formula; space group; case; theory; result
WMnFe; R-3m; -; r²SCAN; "modulus of rigidity (G) 125 GPa; modulus of elasticity 311 GPa; Poisson ratio 0.24; mass density 12.8 g/cm^3; bulk modulus 201 GPa; elastic anisotropy index Aᵁ 0.23"
RbBe2PuCl8; R-3; -; r2SCAN+U; spontaneous magnetization 0.19 T
Zr2NiP2; P63/mmc; -; r²SCAN; "average on-site harmonic force constant for zirconium 164 N/m; average on-site harmonic force constant for nickel 194 N/m; average on-site harmonic force constant for phosphorus 219 N/m"
Sn2SbCl7; C2/c; -; r2SCAN+rVV10; "average Bader volume of Sn 27.7 Å³; average Bader volume of Sb 22.6 Å³; average Bader volume of Cl 30.2 Å³"
MgIn2SnO6; R3; at 600 K; r²SCAN; "cutoff frequency for 50% of the phonon heat transport in 100 nm grains 76 1/cm; cutoff frequency for 90% of the phonon heat transport in 100 nm grains 159 1/cm"
Cs2CeS3; Cmcm; -; r2SCAN+rVV10; "energy above hull (E_hull) 65 meV/atom; E_coh 4.27 eV per atom; mass density 3.78 g/cm^3"
Pt5InGe; P4/mmm; +0.75% biaxial strain in the (001) plane; MACE-MPA-0 (machine-learned potential); volume per atom 16.7 Å³/atom
C6H14Cl2N8Sn; P21/c; -; r2SCAN+rVV10 shifted to the HSE06 gap; "real part of the refractive index at 589 nm with the electric field 36° off the a axis 1.69; refractive index n along [010] at λ = 589 nm 1.70; refractive index at 589 nm at 14° to the c axis 1.79"
In0.25Ga0.75As0.75Sb0.25/In0.125Al0.625Ga0.25As0.4375Sb0.5625 on InP(001); -; -; HSE06 with spin–orbit coupling; "electron barrier from In0.25Ga0.75As0.75Sb0.25 into In0.125Al0.625Ga0.25As0.4375Sb0.5625 0.817 eV; hole barrier from In0.25Ga0.75As0.75Sb0.25 into In0.125Al0.625Ga0.25As0.4375Sb0.5625 0.0565 eV; calculated band gap Eg of In0.25Ga0.75As0.75Sb0.25 0.534 eV; calculated band gap Eg of In0.125Al0.625Ga0.25As0.4375Sb0.5625 1.41 eV"
K3Cu2RhCl9; P-3m1; -; r²SCAN; "spontaneous magnetization 0.034 T; degree of spin polarisation at the Fermi energy -100 %"
CuTaO3; C2/m; T = 300 K; r²SCAN; "median vg (heat carriers, lowest-κ direction) 1.1 km s⁻¹; median relaxation time of heat-carrying phonons along the lowest-κ direction 19 ps"
MnInGaF6; P312; -; r2SCAN+U; "Mn RMS displacement per axis at 298 K 0.146 Å; In RMS displacement per axis at 298 K 0.187 Å; Ga RMS displacement per axis at 298 K 0.137 Å; F RMS displacement per axis at 298 K 0.174 Å"
RbTlGa2Br8; R-3; -; r2SCAN+rVV10; "average Bader volume of Rb 30.8 Å³; average Bader volume of Tl 33.8 Å³; average Bader volume of Ga 12.6 Å³; average Bader volume of Br 39.8 Å³"
Au2Hg3; P4132; (210) surface; r²SCAN; WF 4.44 eV
CsCmSe2; R-3m; -; r2SCAN+rVV10 shifted to the HSE06 gap; "calculated energy difference ΔE (absorption onset minus band gap) 0.16 eV; photon energy at which the direct absorption coefficient reaches 10 μm⁻¹ 3.27 eV; direct optical absorption coefficient α at λ = 589 nm 0.00 per μm; ideal PCE at 0.5 μm absorber thickness (direct transitions only) 7.5 %"
L12 Ni3Co; -; -; GGA-PBEsol; softest optical mode frequency at q = 0 (negative if unstable) 212.4 1/cm